r²SCAN run on SmSF in P4/nmm finished: rms displacement of Sm along c at 298 K = 0.074 Å, u_rms,⊥c(Sm, 298 K) = 0.067 Å, rms displacement of S along c at 298 K = 0.077 Å, u_rms,⊥c(S, 298 K) = 0.074 Å, rms displacement of F along c at 298 K = 0.084 Å, u_rms,⊥c(F, 298 K) = 0.090 Å
r²SCAN run on Ba2O10Ru3 in C2/m finished: root mean square displacement (RMSD) of Ba along the crystallographic a axis at 298 K = 0.090 Å, square root of the b-axis mean-square displacement of Ba at 298 K = 0.088 Å, rms displacement of Ba along c at 298 K = 0.087 Å, root mean square displacement (RMSD) of Ru along the crystallographic a axis at 298 K = 0.056 Å, square root of the b-axis mean-square displacement of Ru at 298 K = 0.067 Å, rms displacement of Ru along c at 298 K = 0.064 Å
r²SCAN run on Cu4FeGe2S8Zn in Amm2 finished: root mean square displacement (RMSD) of Cu along the crystallographic a axis at 298 K = 0.118 Å, square root of the b-axis mean-square displacement of Cu at 298 K = 0.118 Å, rms displacement of Cu along c at 298 K = 0.116 Å, root mean square displacement (RMSD) of Zn along the crystallographic a axis at 298 K = 0.103 Å, square root of the b-axis mean-square displacement of Zn at 298 K = 0.104 Å, rms displacement of Zn along c at 298 K = 0.108 Å
r²SCAN+U run on BaNi2O7Sn2 in I4/mmm finished: rms displacement of Ba along c at 298 K = 0.094 Å, u_rms,⊥c(Ba, 298 K) = 0.073 Å, rms displacement of Ni along c at 298 K = 0.067 Å, u_rms,⊥c(Ni, 298 K) = 0.060 Å, rms displacement of Sn along c at 298 K = 0.050 Å, u_rms,⊥c(Sn, 298 K) = 0.053 Å
r²SCAN run on ScSe2 in C2/m finished: root mean square displacement (RMSD) of Sc along the crystallographic a axis at 298 K = 0.110 Å, square root of the b-axis mean-square displacement of Sc at 298 K = 0.098 Å, rms displacement of Sc along c at 298 K = 0.093 Å, root mean square displacement (RMSD) of Se along the crystallographic a axis at 298 K = 0.103 Å, square root of the b-axis mean-square displacement of Se at 298 K = 0.104 Å, rms displacement of Se along c at 298 K = 0.102 Å
r²SCAN run on CdGaNO in Pca2_1 finished: root mean square displacement (RMSD) of O along the crystallographic a axis at 298 K = 0.089 Å, square root of the b-axis mean-square displacement of O at 298 K = 0.074 Å, rms displacement of O along c at 298 K = 0.099 Å, root mean square displacement (RMSD) of N along the crystallographic a axis at 298 K = 0.070 Å, square root of the b-axis mean-square displacement of N at 298 K = 0.079 Å, rms displacement of N along c at 298 K = 0.070 Å
r²SCAN run on As2BaO6 in C2/c finished: root mean square displacement (RMSD) of Ba along the crystallographic a axis at 298 K = 0.094 Å, square root of the b-axis mean-square displacement of Ba at 298 K = 0.086 Å, rms displacement of Ba along c at 298 K = 0.095 Å, root mean square displacement (RMSD) of As along the crystallographic a axis at 298 K = 0.077 Å, square root of the b-axis mean-square displacement of As at 298 K = 0.071 Å, rms displacement of As along c at 298 K = 0.072 Å
r²SCAN run on Lu2Ti2O7 in C2/m finished: root mean square displacement (RMSD) of O along the crystallographic a axis at 298 K = 0.091 Å, square root of the b-axis mean-square displacement of O at 298 K = 0.108 Å, rms displacement of O along c at 298 K = 0.102 Å
r²SCAN+U run on NiO6PuSr in C2/c finished: root mean square displacement (RMSD) of Pu along the crystallographic a axis at 298 K = 0.066 Å, square root of the b-axis mean-square displacement of Pu at 298 K = 0.064 Å, rms displacement of Pu along c at 298 K = 0.078 Å, root mean square displacement (RMSD) of O along the crystallographic a axis at 298 K = 0.097 Å, square root of the b-axis mean-square displacement of O at 298 K = 0.094 Å, rms displacement of O along c at 298 K = 0.105 Å
r²SCAN run on BaF7Nb in P2_1/m finished: root mean square displacement (RMSD) of Ba along the crystallographic a axis at 298 K = 0.108 Å, square root of the b-axis mean-square displacement of Ba at 298 K = 0.098 Å, rms displacement of Ba along c at 298 K = 0.097 Å, root mean square displacement (RMSD) of Nb along the crystallographic a axis at 298 K = 0.091 Å, square root of the b-axis mean-square displacement of Nb at 298 K = 0.089 Å, rms displacement of Nb along c at 298 K = 0.095 Å
r²SCAN run on geikielite (MgTiO3) in R-3 finished: rms displacement of Mg along c at 298 K = 0.073 Å, u_rms,⊥c(Mg, 298 K) = 0.071 Å, rms displacement of Ti along c at 298 K = 0.061 Å, u_rms,⊥c(Ti, 298 K) = 0.061 Å, rms displacement of O along c at 298 K = 0.073 Å, u_rms,⊥c(O, 298 K) = 0.069 Å
r²SCAN run on O6WY2 in P2_12_12_1 finished: root mean square displacement (RMSD) of Y along the crystallographic a axis at 298 K = 0.070 Å, square root of the b-axis mean-square displacement of Y at 298 K = 0.069 Å, rms displacement of Y along c at 298 K = 0.070 Å, root mean square displacement (RMSD) of W along the crystallographic a axis at 298 K = 0.061 Å, square root of the b-axis mean-square displacement of W at 298 K = 0.061 Å, rms displacement of W along c at 298 K = 0.060 Å